Calculated properties

CaMg3Zn in P21/m | r2SCAN meta-GGA | plasma frequency: 4.84 eV | rms electron group velocity at E_F: 6.82 ×10⁵ m/s | ρλ: 15.7 ×10⁻¹⁶ Ω m² | ħω_p,min: 4.02 eV | maximum plasma frequency: 5.78 eV | electrical resistivity times electron mean free path (ρ·λ) for transport along the best axis: 11.7 ×10⁻¹⁶ Ω m²
rhombohedral Ni3S8 in R-3, rhombohedral | r2SCAN meta-GGA | plasma frequency: 2.65 eV | rms electron group velocity at E_F: 3.57 ×10⁵ m/s | ρλ: 28.0 ×10⁻¹⁶ Ω m² | ħω_p,min: 2.63 eV | maximum plasma frequency: 2.66 eV | electrical resistivity times electron mean free path (ρ·λ) for transport along the best axis: 27.9 ×10⁻¹⁶ Ω m²
Ti5Ta5Si6 in Amm2 | r2SCAN meta-GGA | plasma frequency: 2.40 eV | rms electron group velocity at E_F: 2.20 ×10⁵ m/s | ρλ: 20.8 ×10⁻¹⁶ Ω m² | ħω_p,min: 1.74 eV | maximum plasma frequency: 3.26 eV | electrical resistivity times electron mean free path (ρ·λ) for transport along the best axis: 12.4 ×10⁻¹⁶ Ω m²
tetragonal YCo2Si2 in I4/mmm, tetragonal | r2SCAN meta-GGA | plasma frequency: 4.08 eV | rms electron group velocity at E_F: 4.68 ×10⁵ m/s | ρλ: 14.9 ×10⁻¹⁶ Ω m² | ħω_p,min: 3.47 eV | maximum plasma frequency: 5.08 eV | electrical resistivity times electron mean free path (ρ·λ) for transport along the best axis: 10.8 ×10⁻¹⁶ Ω m²